crystal	symmetry	method	real permittivity ε′ at 633 nm	imaginary part of the dielectric function at 633 nm
hafnium lead carbide	P6$_{3}$/mmc, #194	r2SCAN	3.4	15